DFT results

Mo4Ag in Fmmm was studied in PET-MAD-S 1.6 (machine-learned potential), where its conventional cell volume (Z = 4) equals 322.0 Å³.
Within r2SCAN+rVV10, GaPtSe in P213 is found to have a conventional cell volume (12 atoms) of 223.9 Å³ and a volume per atom of 18.66 Å³.
Within HSEsol, PdRuY2Zn in Imm2 is found to have a unit cell volume of 196.6 Å³ and a number of formula units Z of 2.
Ag7Ga in Pmmm was studied in r²SCAN, where its volume of the unit cell (8 atoms) equals 137.2 Å³.
Within MACE-MPA-0 (machine-learned potential), Co3Ge2 in R-3m is found to have a cell volume (hexagonal axes) of 390.4 Å³, a number of atoms in the cell of 30 and a volume per atom of 13.01 Å³.
Within r²SCAN, GeHf2 in I4/mcm is found to have a cell volume V (12 atoms) of 230.3 Å³.
Within LDA, ordered Mg0.75Cd1.25Si in P-43m is found to have a unit cell volume (12 atoms) of 243.3 Å³.
InAlTe2 in I4/mcm was studied in HSE, where its unit cell volume equals 495.2 Å³ and its number of formula units Z equals 4.
PdS in P42/mmc was studied in PET-OMat-S (machine-learned potential), where its conventional cell volume equals 77.23 Å³ and its number of atoms in the cell equals 4.
Cl4Cs2Mg in I4/mmm was studied in r2SCAN+rVV10, where its cell volume equals 428.8 Å³ and its number of formula units Z equals 2.
Within GGA-PBE, TaSiAs in P4/nmm is found to have a unit cell volume (Z = 2) of 97.87 Å³ and a volume per atom of 16.31 Å³.
Within GGA-PBEsol, HfAg3 in P4/nmm is found to have a cell volume (8 atoms) of 143.4 Å³.
Within r²SCAN, Li2PPd in F-43m is found to have a volume of the unit cell of 201.1 Å³ and a number of formula units Z of 4.
SSe3TeZn5 in Imm2 was studied in Stillinger-Weber (force field), where its unit-cell volume equals 469.0 Å³ and its number of formula units Z equals 2.
Al2C2Cr3Nb in P3m1 was studied in HSE, where its unit cell volume (8 atoms) equals 92.86 Å³.
Within r²SCAN, CoNi2Pd in F-43m is found to have a conventional cell volume (16 atoms) of 193.2 Å³.
Within r2SCAN+rVV10, S3Te2 in P1 is found to have a unit cell volume (80 atoms) of 2383 Å³ and a volume per atom of 29.79 Å³.
Ge2NiPd in Pmc21 was studied in GGA-PBEsol, where its unit-cell volume equals 115.8 Å³ and its number of formula units Z equals 2.
GeTi5 in C2/m was studied in r²SCAN, where its volume of the conventional unit cell equals 198.8 Å³ and its number of atoms in the cell equals 12.
Within SevenNet-0 (machine-learned potential), CoNi3Si8 in Pm-3m is found to have a cell volume of 159.0 Å³ and a number of formula units Z of 1.
Within GGA-PBEsol, B4Mo in Immm is found to have a conventional cell volume (Z = 2) of 83.73 Å³.
Cu2InRhSc4 in R-3m was studied in GGA-PBEsol, where its unit cell volume (hexagonal axes, Z = 3) equals 427.7 Å³.
Within r2SCAN+rVV10, CsGa4Ge2Pt in P4/mmm is found to have a volume of the conventional unit cell of 182.9 Å³ and a number of formula units Z of 1.
Within GGA-PBE, Al7CsGeSr in P4mm is found to have a unit cell volume (Z = 1) of 235.7 Å³.